Calculated properties

Q: What does r2SCAN+D3(BJ) give for C12H10Cl2ZnN2O4 (P-1) (uniaxial strain ε = +3% along [100])?
A: The calculated Eg (direct) is 2.965 eV.